Calculated properties

DFT (PBEsol) run on Fe3NiB4 (Pmn21, #31) finished: unit cell volume = 123.4 Å³, number of formula units Z = 2